First-principles data

Calculations on BaMg₂MnTe₄ in Cmcm, orthorhombic with r2SCAN+rVV10 yield a closest Mn–Te contact distance of 2.65 Å, a closest Mg–Te contact distance of 2.95 Å and a closest Ba–Te contact distance of 3.43 Å.